At the DFT-LDA level, Pb1 Te2 Zn1 (space group No. 115) (remark: doubtful: the cell and its end members may not have kept one structure) shows an energy of mixing ΔE_mix (reference states: ZnTe and PbTe, both in space group F-43m) of 63.28 meV per atom.